First-principles data

compound; space group; functional; result
CaPu4O12; C2/m; r2SCAN; "energy above hull 131 meV/atom; cohesive energy 5.74 eV/atom; density 7.32 g/cm³; formation energy with spin-orbit coupling -2.938 eV/atom"
Sr2YCu2CoO7; Fmmm; r2SCAN+U; "energy above hull 13 meV/atom; density 5.57 g/cm³"
LiTlCoF6; P4_2nm; r2SCAN+U; "energy above hull 25 meV/atom; density 5.65 g/cm³; formation energy with spin-orbit coupling -2.376 eV/atom"
Zn2Sn2SbAs3; C2; r2SCAN+rVV10; "energy above hull 14 meV/atom; cohesive energy 2.98 eV/atom; density 5.62 g/cm³; formation energy with spin-orbit coupling -0.192 eV/atom"
RbCuS; Pnma; r2SCAN+rVV10; "energy above hull 29 meV/atom; cohesive energy 3.51 eV/atom; density 3.15 g/cm³"
K3Tl3ZnF8; R-3m; r2SCAN; "energy above hull 59 meV/atom; cohesive energy 3.58 eV/atom; density 5.23 g/cm³; formation energy with spin-orbit coupling -2.388 eV/atom"
MgSi2B12; Pnma; r2SCAN; "energy above hull 0.0 meV/atom; cohesive energy 5.82 eV/atom; density 2.48 g/cm³"
RbGdZnSe3; Cmcm; r2SCAN+rVV10; "energy above hull 0.0 meV/atom; cohesive energy 4.10 eV/atom; density 5.31 g/cm³"
MgSe2O6F2; P-3; r2SCAN+rVV10; "energy above hull 74 meV/atom; cohesive energy 3.78 eV/atom; density 3.35 g/cm³"
Rb2CaUTe4; P2/m; r2SCAN+rVV10; "energy above hull 0.0 meV/atom; cohesive energy 3.89 eV/atom; density 5.24 g/cm³; formation energy with spin-orbit coupling -1.397 eV/atom"
Cr2SeSCl2; Pmm2; r2SCAN+rVV10; "energy above hull 24 meV/atom; cohesive energy 3.87 eV/atom; density 3.83 g/cm³"
C13H9ClN2O2S; P-1; r2SCAN+rVV10; "energy above hull 291 meV/atom; cohesive energy 5.15 eV/atom; density 1.66 g/cm³"
LaTe2O5Br; I4/mmm; r2SCAN+rVV10; "energy above hull 0.0 meV/atom; cohesive energy 4.70 eV/atom; density 6.69 g/cm³; formation energy with spin-orbit coupling -1.917 eV/atom"
TaNbO4; C2/m; r2SCAN; "energy above hull 58 meV/atom; cohesive energy 7.11 eV/atom; density 6.90 g/cm³; formation energy with spin-orbit coupling -2.820 eV/atom"
K3Al4(PO4)2F9; P2_1/m; r2SCAN; "energy above hull 0.0 meV/atom; cohesive energy 5.38 eV/atom; density 2.98 g/cm³"
NaNiH3; Pm-3m; r2SCAN; "energy above hull 0.0 meV/atom; cohesive energy 2.78 eV/atom; density 3.60 g/cm³"